DFT results

## Cs2Li2VTe4 (space group C222)
r²SCAN+rVV10 results
electrons per atom (filled shells, Te 5p): 4.9
band centre from the Fermi level (filled shells, Te 5p): -2.17 eV